At the SG4 level, In2Sn (space group C2/m) shows a volume of the conventional unit cell (12 atoms) of 308.1 Å³ and a volume per atom of 25.67 Å³.
At the r2SCAN+D3(BJ) level, TiSn2S2Te2Se2 (space group C2/m) shows a unit cell volume (18 atoms) of 478.1 Å³ and a volume per atom of 26.56 Å³.
According to DFT (r2SCAN), Ni2Cu7Sn3 (space group Imm2) has a conventional cell volume of 326.7 Å³ and a number of formula units Z of 2.
At the r2SCAN+rVV10 level, ScSbSe3 (space group R3m) shows a cell volume V (hexagonal axes, 15 atoms) of 383.2 Å³.
At the PET-OMAD-S (machine-learned potential) level, InGeGaTe3 (space group Fmm2) shows a volume of the conventional unit cell (24 atoms) of 633.9 Å³ and a volume per atom of 26.41 Å³.
At the HSEsol level, AsTe (space group I4/mmm) shows a unit-cell volume of 209.1 Å³ and a number of atoms in the cell of 8.
According to hybrid DFT (HSE06), MnAl (space group Pm-3m) has a cell volume (2 atoms) of 29.83 Å³.
At the BLYP level, half-Heusler ZrCoSb (space group F-43m) shows a cell volume of 237.4 Å³ and a number of formula units Z of 4.
According to DFT (LDA), SOD-MgO has a unit cell volume (12 atoms) of 168.7 Å³.
According to DFT (r2SCAN), Cd4P2Se (space group P42/nmc) has a unit-cell volume of 353.6 Å³, a number of formula units Z of 2 and a volume per atom of 25.26 Å³.
According to DFT (r2SCAN), NbNiSn (space group F-43m) has a conventional cell volume (Z = 4) of 213.1 Å³ and a volume per atom of 17.76 Å³.
According to DFT (r2SCAN), Sr3LaPt8 (space group R3m) has a volume of the unit cell (hexagonal axes) of 717.1 Å³ and a number of formula units Z of 3.
According to r2SCAN+rVV10, wurtzite InN (space group P6_3mc) has a cell volume V (4 atoms) of 62.11 Å³.
According to DFT (r2SCAN), ScMgSi (space group P-62m) has a volume of the conventional unit cell (9 atoms) of 172.3 Å³ and a volume per atom of 19.15 Å³.
According to vdW-DF3-opt2, Ti4NiCu (space group P4/mmm) has a conventional cell volume of 87.91 Å³, a number of atoms in the cell of 6 and a volume per atom of 14.65 Å³.
According to DFT (r2SCAN), Gd2RuGe2 (space group C2/m) has a unit cell volume (20 atoms) of 422.0 Å³.